Calculated properties

ZrTiVCrGe2 (P2_1/m) | r²SCAN | max. atomic moment: 2.76 μB | μ0M: 0.00 T | unsigned degree of spin polarisation at EF: 0.00 % | E(lowest non-FM order) − E(FM): -150 meV per magnetic atom
Cr3Pt4Ga (Cmmm) | r²SCAN | max. atomic moment: 3.22 μB | μ0M: 0.00 T | unsigned degree of spin polarisation at EF: 0.00 % | E(lowest non-FM order) − E(FM): -330 meV per magnetic atom